Computed values

- C₁₅H₁₀ClFO₂S [P1̄, triclinic]: r²SCAN+rVV10 energy above hull (E_hull) 272 meV/atom, E_coh per atom 5.16 eV per atom, ρ 1.64 g/cm^3
- Ca3AuIn3Sn2 [P-62m]: DFT-r2SCAN Au 5d PDOS per atom integrated over occupied states 9.6, occupied Au 5d band center relative to the Fermi level -4.99 eV, In 5s PDOS per atom integrated over occupied states 1.3, occupied In 5s band center relative to the Fermi level -5.74 eV, In 5p PDOS per atom integrated over occupied states 2.4, occupied In 5p band center relative to the Fermi level -3.10 eV